First-principles data

According to r2SCAN, Y2ON (C2/c) has a ρλ product along the least favorable axis of 16.0 ×10⁻¹⁶ Ω m².
At the r2SCAN level, Mo6AlGe (No. 200) shows a room-temperature resistivity of 19.0 uOhm cm.
At the r2SCAN+rVV10 level, C10H8O2 (P21) shows a shortest C–H distance of 1.08 Å, a shortest C–O distance of 1.21 Å and a shortest C–C distance of 1.35 Å.
At the r2SCAN level, Fe2MoAl (No. 225) shows a maximum spin moment within an atomic sphere of 2.23 Bohr magnetons.
According to r2SCAN, Mg2Ge3S3Se2 (No. 166) has an electron effective mass m* of 0.26 m_e.
According to r2SCAN, Na2(IO3)(OH) (Pmn21) has a computed spin-orbit-corrected direct band-gap energy of 4.00 eV.
According to r2SCAN, Y3Mg2Zn2 (No. 12) has a shortest Zn–Zn distance of 2.46 Å, a shortest Y–Zn distance of 2.95 Å and a shortest Mg–Zn distance of 3.06 Å.
At the HSE06 level, Mg3ZrTi2N6 (No. 12) shows a V/N of 10.3 Å^3/atom.
According to r2SCAN + SOC, conduction electrons in silver metagermanate (No. 19) (remark: The undoped crystal's own electrons and holes change the coefficient by 10 μV/K or more up to 10¹⁸ per cm³ at 600 K and up to 10¹⁹ at 900 K, and the second set's often at heavier doping and lower temperature too. Those values hang on the gap, and on giving electrons and holes the same relaxation time. r2SCAN usually makes a gap too narrow. HSE06 gives these bands a gap of 1.29 eV) has a (S²σ/τ)_max at T = 600 K of 9.0 ×10¹⁰ W/(m K² s) and a (S²σ/τ)_max at T = 900 K of 15 ×10¹⁰ W/(m K² s).
At the v2-sregTM level, a neutral magnesium antisite on the indium site (Mg_In) (8-fold site) in Mg2RhIn3 (No. 51) (24-atom cell) shows an electronic density of states near the Fermi level (within about 0.4 eV) of 0.384 states/eV per atom.
According to HISS+SOC, the (001) Y2Sc5N7 surface (No. 12) (14.3 Å film) has a surface ionisation energy of 4.76 eV.
According to r2SCAN shifted to the HSE06 gap, RbNaOsO4 (I-4) has a refractive index extrapolated to infinite wavelength of 1.77, an optical dielectric constant of 3.14, a refractive index at a wavelength of 589 nm of 1.84, a long-wavelength Δn of 0.235, a birefringence (λ = 589 nm) of 0.270 and an energy at which direct absorption first reaches 1 per micrometre of 2.75 eV.
At the r2SCAN level, K2RuTe3O12 (No. 166) shows a magnitude of C_Q(Ru) of 168 MHz, a Ru NQR frequency ν_NQR (highest line) of 50.5 MHz, a Te-site V_zz of -17.1 ×10²¹ V/m² and an asymmetry parameter η of the Te EFG tensor of 0.16.
At the r2SCAN level, Ca2Rh (No. 139) shows a theoretical density of 3.758 g/cm³, an avg. NN distance r_NN of 2.949 Å, an a of 3.459 Å, a c lattice constant of 13.52 Å and a d_min(Rh–any atom) of 2.949 Å.
At the HSE06 + SOC level, conduction electrons in Rb3AlO3 (No. 12) shows a (S²σ/τ)_max at room temperature of 2.6 ×10¹⁰ W/(m K² s), a (S²σ/τ)_max at T = 600 K of 7.2 ×10¹⁰ W/(m K² s) and a (S²σ/τ)_max at T = 900 K of 13 ×10¹⁰ W/(m K² s).
At the PBEsol level, Zn3S2Te (I-4m2) shows a formation energy from the elements of -0.63 eV per atom.
According to r2SCAN, SnSi5C6 (No. 25) has a K_0 of 209 GPa.
According to r2SCAN, dititanium nitride (No. 164) (+3.6% shear strain between [11-20] and [1-100]) has a frequency of the lowest Γ-point optical mode (negative values denote imaginary frequencies) of 195.7 cm⁻¹.
According to r2SCAN+rVV10 shifted to the HSE06 gap, ammonium squarate (No. 12) has an energy at which direct absorption first reaches 1 per micrometre of 5.27 eV, a computed optical absorption onset relative to E_g of 0.90 eV, an energy at which direct absorption first reaches 10 per micrometre of 5.52 eV, an α_direct at λ = 589 nm of 0.00 per μm and a η_max of an ideal 0.5 μm thick solar cell (direct transitions only) of 0.0 %.
At the r2SCAN with independent particles and r2SCANh's gap, where absorption reaches 1 per μm level, tetragonal spinel lithium zinc niobate (No. 95) (gap: own, wavelength: 589, thickness: 500) (remark: by direct transitions alone, 0.19 eV above the indirect gap) shows an optical absorption edge taken at α = 1 μm⁻¹ of 4.55 eV.
At the r2SCAN+D3(BJ) level, ZrTaNbWS8 (No. 8) shows a mean W-site bond distance (CN = 6) of 2.437 Å.
According to r2SCAN+rVV10, HgPu(SO4)2 (No. 12) has an average QTAIM charge of Hg of 0.32 e, an average QTAIM charge of Pu of 2.59 e, an average QTAIM charge of S of 4.11 e and an average QTAIM charge of O of -1.39 e.
At the r2SCAN + SOC level, p-type conduction in Ca4PdO6 (No. 167) shows a thermopower at 600 K for a doping level of 1e+18 cm⁻³ of 822 μV K⁻¹, a thermopower at 600 K for a doping level of 1e+19 cm⁻³ of 624 μV K⁻¹, a thermopower at 600 K for a doping level of 1e+20 cm⁻³ of 425 μV K⁻¹ and a thermopower at 600 K for a doping level of 1e+21 cm⁻³ of 228 μV K⁻¹.
According to r2SCAN, Ca2Pd6BiSb (No. 12) has a ρλ product along the least favorable axis of 44.8 ×10⁻¹⁶ Ω m².
According to r2SCAN, Sr2Co2O5 (C2) has a mean atomic spin moment of cobalt including its induced spin density of 3.63 Bohr magnetons.
At the r2SCAN+rVV10 level, C14H12ClNO (No. 7) shows an effective mass m_n* for electrons 6° away from [101] of 6.8 m_e, a m_e*[010] of 9.1 m_e and an electron effective mass at 24° from the c axis of 20 m_e.
At the r2SCAN level, boron incorporated on the gallium sublattice next to the beryllium interstitial (B_Ga–Be_i) in wurtzite gallium(III) nitride shows an E_bind ((B_Ga–Be_i)^{••} formed from B_Ga^{×} + Be_i^{••}, positive = bound) of 0.98 eV.
According to PBEsol, Ra2AsI (No. 166) (-3% uniaxial strain along [11-20]) has a frequency of the lowest Γ-point optical mode (negative values denote imaginary frequencies) of 49.90 cm⁻¹.
According to r2SCAN, HfTaGaC (No. 164) (-0.5% biaxial strain in the (11-20) plane) has a frequency of the lowest Γ-point optical mode (negative values denote imaginary frequencies) of 59.81 cm⁻¹.
At the r2SCAN+rVV10 with HSE06 band edges level, interstitial S in Ba4SeS3 (Cmmm) (in the growth that favours it most) shows a formation energy at the VBM for charge state +2 of 0.22 eV, a formation energy at the VBM for charge state +1 of 0.57 eV, a formation energy at the VBM for charge state 0 of 1.33 eV, a formation energy at the VBM for charge state -1 of 4.08 eV and a formation energy at the VBM for charge state -2 of 6.32 eV.
According to SevenNet-l3i5 (machine-learned potential), La2FeTe (No. 166) (remark: without LO-TO splitting) has a highest-frequency Γ mode without LO–TO splitting of 118 cm⁻¹.
At the r2SCAN level, Ag5TeSe4 (No. 2) shows a ρλ product along the least favorable axis of 504 ×10⁻¹⁶ Ω m².